Simulation summary

r2SCAN+rVV10 predicts that bilayer Nb3SiTe6 (remark: this method failed a lab check: work of separation) has a separation energy per unit area of 0.367 J/m2. r2SCAN predicts that tetragonal Fe2 Ga2 Pt1 Rh1 Ti2 (P$\bar{4}$m2) has a Ti-site V$_{zz}$ of 0.41 ×10²¹ V/m², a η$_{Q}$(Ti) of 0.25, a magnitude of C$_{Q}$(Ti) of 2.42 MHz, a highest Ti NQR frequency of 0.516 MHz, a Rh-site V$_{zz}$ of -1.28 ×10²¹ V/m² and a η$_{Q}$(Rh) of 0.06. r2SCAN+U gives monoclinic Mo2 Ni3 O11 Te1 (C2/m) a net magnetization of 0.0 Bohr magnetons per atom. r2SCAN predicts that LaNi3Cu9 (C2/m) has a spectral width of the hyperbolic regime of 0.00 eV and a mean ε2 over 800–2500 nm (interband only, no Drude term) of 46. r2SCAN+rVV10 gives Mg7Bi5 (C2/m) a volume of 28 A^3/atom. r2SCAN predicts that orthorhombic Si1 Y1 (Cmcm) has an interband ε$_{2}$ at 0.5 eV of 49, an interband ε$_{2}$ at 0.75 eV of 28, an interband ε$_{2}$ at 1 eV of 15, an interband ε$_{2}$ at 1.25 eV of 15, an interband ε$_{2}$ at 1.5 eV of 15 and an interband ε$_{2}$ at 2 eV of 13. r2SCAN+rVV10 shifted to the HSE06 gap gives wurtzite CdSe a calculated optical absorption onset relative to E$_{g}$ of 0.04 eV, a lowest photon energy with direct absorption coefficient α$_{dir}$ ≥ 10 μm⁻¹ of 3.04 eV, a direct absorption coefficient at 589 nm of 5.3 per μm and an ideal solar cell efficiency for a 0.5 μm thick absorber with direct absorption only of 29.1 %. r2SCAN gives a (010) slab of orthorhombic Pt1 Tm2 (Pnma) (outermost layer Pt1 Tm2, subsurface Pt1 Tm2) a specific surface energy of 1.2 J/m2.